| formula | space group | theory | result |
|---|---|---|---|
| Hf₂CaBaO₆ | #123 | PBE | cell volume 143.1 Å³; number of formula units Z 1 |
| Ba4Ga3Si | Pmm2 | r²SCAN | cell volume (8 atoms) 278.7 Å³; volume per atom 34.84 Å³ |
| CoMoP | #129 | PBEsol | cell volume 71.58 Å³; number of formula units Z 2; volume per atom 11.93 Å³ |
| ScPb₂CsO₆ | #12 | r2SCAN+rVV10 | conventional cell volume (20 atoms) 401.2 Å³ |